Calculated properties

| formula | symmetry | method | result |
|---|---|---|---|
| monoclinic MnTiSe4 | P2/m | r2SCAN+rVV10 | unit cell volume (Z = 1) 130.1 Å³ |
| orthorhombic VFe7B4 | Cmm2 | PBEsol | unit cell volume (24 atoms) 208.2 Å³ |
| Sr2AlVO6 | Fm-3m | CHGNet 0.3.0 (machine-learned potential) | unit cell volume (Z = 4) 453.4 Å³ |
| orthorhombic Mg4Zn2As3N9 | Cmc2_1 | HSEsol | unit cell volume (Z = 4) 833.0 Å³ |